First-principles data

Ca(AsF3)(AsF6)2 [P212121, #19] | r2SCAN | ΔHf: -2.62 eV per atom
defect chalcopyrite HgGa2Te4 [I-4] | r²SCAN+rVV10 | bulk modulus B: 34 GPa
ScTaB4 [P6/mmm, #191] | r²SCAN+SOC | ΔHf: -0.94 eV per atom
Ti4CuInC2 [P-6m2, #187] | r2SCAN | calculated density: 5.85 g cm⁻³
LiBaAs [P-6m2, #187], La_Ba | r²SCAN+rVV10 with HSE06 band edges | no. of unpaired e⁻ (charge +1): 0.00 | no. of unpaired e⁻ (charge 0): 1
layered LiCoO2 [R-3m] | PBE, Reuss's bound, as under hydrostatic pressure | bulk modulus B: 142 GPa; vs measured: bulk modulus = 149 GPa
MgI2(0001) [P-3m1]/BN(0001) [P63/mmc] | r²SCAN+rVV10 with HSE06 band edges | valence band offset of MgI2 with respect to BN: -0.0583 eV | conduction band offset of MgI2 with respect to BN: -1.44 eV
Sc3Ni2Al [Fd-3m, #227] | r2SCAN | density of states at the Fermi level: 0.69 per eV per atom